Simulation summary

| Compound | Space group | Method | ΔEf [eV/atom] |
|---|---|---|---|
| Rb3Ce3MgSe8 | R-3m, rhombohedral | r2SCAN+rVV10 | -1.75 |